Ba8Pd3Ag [R-3m]
functional: r2SCAN+rVV10
shear modulus G: 6.1 GPa
E-modulus: 16.0 GPa
ν: 0.30
crystal density: 4.66 g/cm³
bulk modulus: 12.6 GPa
universal anisotropy index (5G_V/G_R + K_V/K_R − 6): 0.61

TiNiRhCu [Pmmm]
functional: r2SCAN
magnitude of the Cu quadrupole coupling constant: 14.8 MHz
max. NQR freq. (Cu): 7.93 MHz

Mg2Al2Te5 [P-3m1]
functional: r2SCAN+rVV10
in-plane (ab) electron effective mass: 0.27 m_0
effective electron mass in the c direction: 0.84 m_0

(10-11) Ba3Ru2IrO9 surface [R-3m], top layer a half-occupied layer of BaO, then Ba
functional: r2SCAN
shift of the outer Ba atoms toward the vacuum, relative to the slab midplane: -0.30 angstrom
shift of the outer O atoms toward the vacuum, relative to the slab midplane: -0.21 angstrom